Computed values

Calculations on BaPd(IO3)4 (space group P1) with r2SCAN yield a unit-cell volume (Z = 1) of 304.4 Å³ and a volume per atom of 16.91 Å³.
Calculations on SrAg5 (space group P6/mmm) with PBE yield a unit-cell volume of 133.9 Å³ and a number of atoms in the cell of 6.
Calculations on BeO$_3$Si (space group Ibam) with r2SCAN yield a unit-cell volume (40 atoms) of 420.8 Å³.
With PBEsol, we obtain for AlCo$_2$Ni (space group Pmmm) a unit-cell volume (4 atoms) of 43.87 Å³.
With MACE-MPA-0 (machine-learned potential), we obtain for Sc2BiFeO6 (space group R3) a unit-cell volume (hexagonal axes, 30 atoms) of 379.9 Å³.
With r2SCAN, we obtain for Ca$_4$IrN$_4$Rh$_2$Ru (space group Fmmm) a unit-cell volume of 759.3 Å³ and a number of formula units Z of 4.
With PET-OMat-S (machine-learned potential), we obtain for Al$_4$InP$_5$ (space group R3m) a unit-cell volume (hexagonal axes) of 656.9 Å³, a number of formula units Z of 3 and a volume per atom of 21.90 Å³.
Calculations on VAg6In (space group P4/mmm) with r2SCAN (remark: not the ground state) yield a unit-cell volume of 142.0 Å³, a number of formula units Z of 1 and a volume per atom of 17.76 Å³.
With r2SCAN, we obtain for As$_4$Cs$_3$O$_8$Rb (space group Pm) a unit-cell volume of 351.6 Å³, a number of formula units Z of 1 and a volume per atom of 21.98 Å³.
With HSEsol, we obtain for Mg3Zn8InTe12 (space group P1) a unit-cell volume (48 atoms) of 1431 Å³ and a volume per atom of 29.82 Å³.
Calculations on MoO$_3$Zn (space group R3c) with PBEsol yield a unit-cell volume (hexagonal axes) of 318.1 Å³, a number of atoms in the cell of 30 and a volume per atom of 10.60 Å³.
Calculations on MgO$_2$Zn (space group P$\bar{4}$m2) with PBE yield a unit-cell volume of 49.02 Å³ and a number of formula units Z of 1.
Calculations on Ba$_5$Ca$_2$Sr$_3$Zn$_2$ (space group Imm2) with PET-OMat-S (machine-learned potential) yield a unit-cell volume of 1149 Å³ and a number of formula units Z of 2.
With rVV10, we obtain for S$_8$TiV$_2$W (space group Pmm2) a unit-cell volume (Z = 1) of 221.8 Å³ and a volume per atom of 18.48 Å³.
Calculations on InLaPt (space group P$\bar{6}$2m) with r2SCAN+rVV10 yield a unit-cell volume of 212.8 Å³ and a number of formula units Z of 3.
With r2SCAN, we obtain for CsCd2BO3Cl2 (space group R32) a unit-cell volume (hexagonal axes, Z = 3) of 729.3 Å³ and a volume per atom of 27.01 Å³.
With r2SCAN+rVV10, we obtain for AgHgRbTe$_2$ (space group I$\bar{4}$m2) a unit-cell volume of 315.5 Å³ and a number of formula units Z of 2.
Calculations on Mg$_6$SSe$_5$ (space group C2/m) with PET-OMat-S (machine-learned potential) yield a unit-cell volume (Z = 2) of 489.2 Å³.
Calculations on cubic S$_2$Ti with LDA yield a unit-cell volume (48 atoms) of 854.8 Å³.
Calculations on CSi (space group I2$_1$2$_1$2$_1$) with r2SCAN yield a unit-cell volume (16 atoms) of 175.7 Å³.
With rVV10, we obtain for S$_6$SnTaTi (space group Cm) a unit-cell volume of 386.0 Å³ and a number of atoms in the cell of 18.
With r2SCANh, we obtain for cubic vacancy-ordered double perovskite I$_6$Rb$_2$Te a unit-cell volume (36 atoms) of 1623 Å³ and a volume per atom of 45.08 Å³.
Calculations on Cl$_6$KOs (space group C2/c) with r2SCAN+rVV10 yield a unit-cell volume of 859.8 Å³ and a number of atoms in the cell of 32.
Calculations on NaNdO$_2$ (space group I4$_1$/amd) with r2SCAN yield a unit-cell volume of 247.0 Å³ and a number of formula units Z of 4.
Calculations on CdHg$_3$SeTe$_3$ (space group R3m) with PET-OMAD-S (machine-learned potential) yield a unit-cell volume (hexagonal axes) of 792.5 Å³ and a number of formula units Z of 3.
Calculations on INiTh (space group P$\bar{3}$m1) with r2SCAN+rVV10 yield a unit-cell volume (Z = 2) of 169.7 Å³.
Calculations on LiCaBN2 (space group I-4m2) with LDA yield a unit-cell volume of 155.7 Å³ and a number of atoms in the cell of 10.
With r2SCAN, we obtain for Ir$_2$La$_4$Rh (space group C2/m) a unit-cell volume of 400.8 Å³ and a number of atoms in the cell of 14.
Calculations on Ag$_2$Ca$_3$Si (space group P4/mmm) with PBEsol yield a unit-cell volume of 139.8 Å³ and a number of formula units Z of 1.
With r2SCAN, we obtain for Al$_3$NbO$_{14}$Si$_2$Sr$_3$ (space group P321) a unit-cell volume (Z = 1) of 293.7 Å³.
Calculations on CaAgBi2 (space group P4/mmm) with r2SCAN+rVV10 yield a unit-cell volume (Z = 1) of 105.8 Å³ and a volume per atom of 26.45 Å³.
With r2SCAN+rVV10, we obtain for C$_{15}$H$_8$ClN$_2$O$_3$Re (space group C2/m) a unit-cell volume of 1350 Å³ and a number of atoms in the cell of 120.